{"compound": "Li₄P₂Se₆", "space_group": "P3̄1m", "method": "hybrid DFT (HSE06)", "calculated minimum direct band gap [eV]": 2.44, "calculated SOC-corrected band gap [eV]": 2.38, "crystallographic density Dx [g cm⁻³]": 3.83, "signed distance to the hull of all other phases (positive above) [meV per atom]": 8}
{"compound": "Cd₄Al₆O₁₃ (cadmium aluminum oxide)", "space_group": "I4̄3m", "method": "r2SCAN+rVV10", "enthalpy of formation [eV atom⁻¹]": -2.58}
{"compound": "cubic tantalum nitride (100) on a zircon-type hafnium silicate (110) substrate", "method": "r2SCAN+rVV10", "remark": "this method failed a lab check: work of separation", "work of separation W_sep [J/m²]": 1.48}
{"compound": "Sr₂ZrO₄ (strontium zirconium oxide)", "space_group": "Pbam", "system": "at 600 K", "method": "DFT (r2SCAN)", "cubic-to-harmonic force ratio in percent at classical thermal displacements": 22, "4ph percentage of the scattering rate of heat-carrying modes": 13, "percent of lattice heat conduction due to interband phonon tunneling": 17}
{"compound": "CoNi6Zn", "space_group": "P4/mmm", "method": "DFT (r2SCAN)", "avg. Bader vol. (Co) [Å³]": 10.3, "avg. Bader vol. (Ni) [Å³]": 10.9, "avg. Bader vol. (Zn) [Å³]": 10.5}
{"compound": "Li₃HoEr₂Te₆ (lithium holmium erbium telluride)", "space_group": "C2/m", "method": "r2SCAN+rVV10 shifted to the HSE06 gap", "remark": "4f levels left out", "calculated absorption onset relative to the band gap [eV]": 1.30, "direct optical absorption onset E_onset at 10 μm⁻¹ [eV]": 2.97, "direct absorption coefficient at 589 nm [per μm]": 0.00, "ideal solar cell efficiency η (thickness L = 0.5 μm, direct absorption) [%]": 2.9}
{"compound": "Mn3Co4Ge", "space_group": "I4/mmm", "system": "+1.6% biaxial strain in the (100) plane, other dimensions held", "method": "DFT (r2SCAN)", "lowest zone-center optical phonon frequency (negative if imaginary) [cm⁻¹]": 166.6}
{"compound": "Ba-Rh-Pt-Ag compound Ba₆Rh₂PtAg", "space_group": "R3", "method": "DFT (r2SCAN)", "5p orbital population per Ba atom (occupied states)": 6.0, "normalized first moment of the occupied Ba 5p projected density of states about EF [eV]": -13.89, "4d orbital population per Rh atom (occupied states)": 9.1, "normalized first moment of the occupied Rh 4d projected density of states about EF [eV]": -1.56, "5d orbital population per Pt atom (occupied states)": 9.5, "normalized first moment of the occupied Pt 5d projected density of states about EF [eV]": -2.84}